First-principles data

1. Cu2AgZn (#63): r2SCAN meta-GGA absorption of a small sphere in water (400 to 700 nm) 26 μm²/μm³, absorption of a small sphere in water (700 to 1350 nm) 1.4 μm²/μm³
2. Sr2Pt3CuZn4 (#115): r2SCAN meta-GGA absorption of a small sphere in water (400 to 700 nm) 23 μm²/μm³, absorption of a small sphere in water (700 to 1350 nm) 5.0 μm²/μm³
3. ZrCo4Au (#216): r2SCAN meta-GGA absorption of a small sphere in water (400 to 700 nm) 14 μm²/μm³, absorption of a small sphere in water (700 to 1350 nm) 4.4 μm²/μm³
4. HfIr2Zn (#225): r2SCAN meta-GGA absorption of a small sphere in water (400 to 700 nm) 14 μm²/μm³, absorption of a small sphere in water (700 to 1350 nm) 3.2 μm²/μm³
5. IrTeSe4 (#12): r²SCAN+rVV10 absorption of a small sphere in water (400 to 700 nm) 12 μm²/μm³, absorption of a small sphere in water (700 to 1350 nm) 4.0 μm²/μm³
6. La3Pt2Ga3 (#189): r2SCAN meta-GGA absorption of a small sphere in water (400 to 700 nm) 22 μm²/μm³, absorption of a small sphere in water (700 to 1350 nm) 4.2 μm²/μm³
7. YMn2Ga2C (P4/mmm): r2SCAN meta-GGA absorption of a small sphere in water (400 to 700 nm) 15 μm²/μm³, absorption of a small sphere in water (700 to 1350 nm) 4.7 μm²/μm³
8. BaNi2AsP (#107): r2SCAN meta-GGA absorption of a small sphere in water (400 to 700 nm) 24 μm²/μm³, absorption of a small sphere in water (700 to 1350 nm) 13 μm²/μm³
9. Ba2NiIrSi2 (#115): r²SCAN+rVV10 absorption of a small sphere in water (400 to 700 nm) 23 μm²/μm³, absorption of a small sphere in water (700 to 1350 nm) 9.1 μm²/μm³
10. HfTaN (#129): r2SCAN meta-GGA absorption of a small sphere in water (400 to 700 nm) 23 μm²/μm³, absorption of a small sphere in water (700 to 1350 nm) 5.7 μm²/μm³
11. Sr2AlSi (#38): r2SCAN meta-GGA absorption of a small sphere in water (400 to 700 nm) 17 μm²/μm³, absorption of a small sphere in water (700 to 1350 nm) 5.1 μm²/μm³
12. Sr2CaGeO (P4/mmm): r2SCAN meta-GGA absorption of a small sphere in water (400 to 700 nm) 12 μm²/μm³, absorption of a small sphere in water (700 to 1350 nm) 4.3 μm²/μm³
13. Ti5Nb5Ge6 (#38): r2SCAN meta-GGA absorption of a small sphere in water (400 to 700 nm) 12 μm²/μm³, absorption of a small sphere in water (700 to 1350 nm) 4.7 μm²/μm³
14. NiRh4Pt4 (#139): r2SCAN meta-GGA absorption of a small sphere in water (400 to 700 nm) 9.2 μm²/μm³, absorption of a small sphere in water (700 to 1350 nm) 1.9 μm²/μm³
15. ordered In0.5Ga0.5 (#11): r2SCAN meta-GGA absorption of a small sphere in water (400 to 700 nm) 4.8 μm²/μm³, absorption of a small sphere in water (700 to 1350 nm) 1.5 μm²/μm³
16. Mg2NiRhGe2 (#72): r2SCAN meta-GGA absorption of a small sphere in water (400 to 700 nm) 22 μm²/μm³, absorption of a small sphere in water (700 to 1350 nm) 7.7 μm²/μm³
17. Y6MgAg5 (#71): r2SCAN meta-GGA absorption of a small sphere in water (400 to 700 nm) 29 μm²/μm³, absorption of a small sphere in water (700 to 1350 nm) 8.4 μm²/μm³
18. Pt3Sb2S2 (#199): r2SCAN meta-GGA absorption of a small sphere in water (400 to 700 nm) 19 μm²/μm³, absorption of a small sphere in water (700 to 1350 nm) 5.2 μm²/μm³
19. YMgRh2 (#123): r2SCAN meta-GGA absorption of a small sphere in water (400 to 700 nm) 20 μm²/μm³, absorption of a small sphere in water (700 to 1350 nm) 5.7 μm²/μm³
20. Dy4Sb3 (#220): r²SCAN+rVV10 absorption of a small sphere in water (400 to 700 nm) 15 μm²/μm³, absorption of a small sphere in water (700 to 1350 nm) 9.2 μm²/μm³
21. TiV2C2 (#71): r2SCAN meta-GGA absorption of a small sphere in water (400 to 700 nm) 15 μm²/μm³, absorption of a small sphere in water (700 to 1350 nm) 5.3 μm²/μm³
22. K3Ga2Sb2 (#71): r²SCAN+rVV10 absorption of a small sphere in water (400 to 700 nm) 7.0 μm²/μm³, absorption of a small sphere in water (700 to 1350 nm) 1.6 μm²/μm³
23. Zr4InC2Se (#187): r2SCAN meta-GGA absorption of a small sphere in water (400 to 700 nm) 17 μm²/μm³, absorption of a small sphere in water (700 to 1350 nm) 5.8 μm²/μm³
24. Nb3W5 (#229): r2SCAN meta-GGA absorption of a small sphere in water (400 to 700 nm) 12 μm²/μm³, absorption of a small sphere in water (700 to 1350 nm) 4.2 μm²/μm³